Calculated properties

* SnGe2SiTe8 in P-4: DFT (PBEsol) min. optical phonon freq. at Γ (imag. as negative) 11.32 cm^-1
* BiS2Tl in R-3m, rhombohedral: r2SCAN meta-GGA ρ_calc 7.26 g cm⁻³, ΔE vs. competing phases -19 meV atom⁻¹, atomization energy per atom 3.06 eV/atom